Simulation summary

Sc4Ni4Ga3Si in P2/m, no. 10 | r²SCAN | cell volume 177.0 Å³ | number of atoms in the cell 12
Hf6NbC4N3 in R3m, no. 160 | GGA-PBEsol | cell volume (hexagonal axes) 494.0 Å³ | number of atoms in the cell 42
PtAu3 in Pmm2, no. 25 | EAM (force field) | cell volume (4 atoms) 66.04 Å³
Hg2TeF5 in Cm | r2SCAN+rVV10 | cell volume 293.3 Å³ | number of atoms in the cell 16
V5Fe6Zn in Immm | r²SCAN | cell volume (Z = 2) 304.3 Å³
Fr2O in R-3m | r2SCAN+rVV10 | cell volume (hexagonal axes) 311.1 Å³ | number of atoms in the cell 9
CdHgZnSe3 in Cm, no. 8 | Stillinger-Weber (force field) | cell volume 313.0 Å³ | number of formula units Z 2
β-V2N in P-31m | HSE | cell volume (9 atoms) 90.72 Å³ | volume per atom 10.08 Å³
CsPbCl2Br in P4/mmm | SevenNet-0 (machine-learned potential) | cell volume (5 atoms) 198.0 Å³
TaNi5 in P-62m, no. 189 | optB86b-vdW | cell volume (6 atoms) 69.77 Å³
C14H4F6N4 in P-1, no. 2 | PBEsol+D3 | cell volume 289.8 Å³ | number of atoms in the cell 28 | volume per atom 10.35 Å³
Rb2Zn2O3 in P21/c, no. 14 | vdW-DF3-opt2 | cell volume 222.5 Å³ | number of formula units Z 2